Simulation summary

Q: What does PET-OMat-S (machine-learned potential) give for In2Ge5 (R-3m)?
A: The volume of the unit cell (hexagonal axes, Z = 3) is 471.1 Å³.